DFT results

| Formula | Space group | Theory | Energy above hull [meV/atom] | Cohesive energy [eV/atom] | States at Fermi level [per eV per atom] | Unenhanced Sommerfeld coefficient [mJ/(mol K²)] | Density [g/cm³] |
|---|---|---|---|---|---|---|---|
| Ti2CuGe2 | C2/m | r²SCAN | 70 | 4.69 | 0.54 | 6.40 | 6.69 |
| Pd₅Zn₃ | Cmmm, orthorhombic | r²SCAN | 17 | 3.61 | 0.28 | 5.36 | 10.6 |